DFT results

Q: What does hybrid DFT (HSE06) give for ordered MgSb0.5As1.5 in Cmc21, No. 36 (at 0.5 GPa)?
A: The longest distance from Sb to its first shell of neighbours is 2.647 Å and the change in volume is -0.973 %.